Simulation summary

LaPt$_{4}$Sn intermetallic (#216) / DFT (r2SCAN) / plasma energy ħω_p 3.37 eV / root-mean-square Fermi velocity 3.53 ×10⁵ m/s / figure of merit ρ$_{0λ}$ 16.4 ×10⁻¹⁶ Ω m²
indium tin selenide (In$_{2}$SnSe$_{4}$) (#12) / hybrid DFT (HSE06) / calculated direct band gap 0.83 eV / calculated band gap in the presence of spin-orbit coupling 0.12 eV / calculated minimum vertical band gap in the presence of SOC 0.80 eV
technetium silicide (TcSi) (#198), (110) surface / DFT (r2SCAN) / work function 5.0 eV
MnPd2Cu (Fm-3m) / DFT (r2SCAN) / Mn 3d PDOS per atom integrated over occupied states 5.4 / barycentre of the filled part of the Mn 3d band referenced to the Fermi energy -3.09 eV / Pd 4d PDOS per atom integrated over occupied states 9.5 / barycentre of the filled part of the Pd 4d band referenced to the Fermi energy -3.14 eV / Cu 3d PDOS per atom integrated over occupied states 9.8 / barycentre of the filled part of the Cu 3d band referenced to the Fermi energy -2.24 eV
C$_{10}$H$_{12}$F$_{6}$O$_{6}$ (#14) / r²SCAN+rVV10 / mean net atomic charge of C from Bader analysis 0.92 e / mean net atomic charge of H from Bader analysis 0.17 e / mean net atomic charge of O from Bader analysis -1.19 e / mean net atomic charge of F from Bader analysis -0.68 e
Cd$_{5}$TeS$_{4}$ (#119), tellurium-on-cadmium antisite defect (TeCd), site 2a at 0 0 0, in the growth that favours it most / r²SCAN+rVV10 with HSE06 band edges (remark: further charges may be stable) / formation energy at the VBM for charge state +2 1.85 eV / formation energy at the VBM for charge state +1 1.74 eV / formation energy at the VBM for charge state 0 2.09 eV / formation energy at the VBM for charge state -1 3.35 eV / formation energy at the VBM for charge state -2 4.84 eV
silver cadmium aluminum sulfide (AgCd$_{2}$AlS$_{4}$) (#121) / DFT (r2SCAN) / highest electromechanical coupling k² in the thickness-shear mode 6.1 % / maximum effective transverse piezoelectric coefficient e$_{31}$,f 0.39 C/m2 / largest energy harvesting figure of merit e$_{31}$,f²/ε 2.0 GPa
FeMg$_{2}$SbO$_{6}$ (#11) / DFT (r2SCAN) / antiferromagnetic-to-paramagnetic transition temperature 163 K / mean-field ordering temperature 350 K / Weiss temperature θ$_{W}$ -318 K / magnon bandwidth 39 meV / maximum magnon velocity v$_{max}$ 21 km s⁻¹ / slowest spin-wave velocity v$_{sw}$ 5.7 km s⁻¹
CoSn(10$\bar{1}$0) [P6/mmm] grown on CaO(100) [Fm$\bar{3}$m] / r²SCAN+rVV10 / shortest nearest-neighbor distance across the interface 1.88 angstrom / dipole potential step across the interface 2.20 eV
NbCuGa$_{2}$ intermetallic (#123) / DFT (r2SCAN) / incompressibility 152 GPa
manganese zirconium tantalum oxide (MnZr$_{2}$TaO$_{8}$) (#12) / r²SCAN+U / second-order elastic constant C$_{44}$ 114 GPa / second-order elastic constant C$_{55}$ 82.3 GPa / second-order elastic constant C$_{66}$ 42.9 GPa / second-order elastic constant C$_{15}$ 23.9 GPa / second-order elastic constant C$_{25}$ -7.5 GPa / second-order elastic constant C$_{35}$ 8.7 GPa
palladium zinc arsenide (Pd$_{6}$ZnAs) (#123) / DFT (r2SCAN) / mean net atomic charge of Pd from Bader analysis -0.13 e / mean net atomic charge of Zn from Bader analysis 0.57 e / mean net atomic charge of As from Bader analysis 0.21 e
zinc indium nitride (Zn$_{6}$In$_{2}$N) (#225) / SOGGA (remark: doubtful: the k-mesh, or the interpolation on it, may be too coarse) / near-Fermi-level density of states (DOS, window half-width ≈ 0.2 eV) 0.231 states/eV per atom
KTb2CuSe4 (Cmcm) / DFT (r2SCAN) (remark: with a line 78% as strong at 98 cm⁻¹) / wavenumber of the most intense Raman band in the region above 50 cm⁻¹ 171 cm-1
Rb2K3OsO6 (C2/m) / DFT (r2SCAN) / n-type DOS effective mass 7.9 mₑ / conduction-band effective DOS at 300 K 5.6e+20 cm^-3 / separation between the lowest conduction band and the next one of the same spin 0.01 eV / effective mass of a hole (m*$_{h}$) 16 mₑ / density-of-states mass m$_{d}$* for holes 15 mₑ / VB effective density of states at 300 K 1.5e+21 cm^-3
(01$\bar{1}$1)-oriented alpha-Zr$_{2}$N$_{2}$S surface, N-terminated, with Zr beneath, from the bulk band edges / DFT (r2SCAN) / VBM depth below vacuum 5.1 eV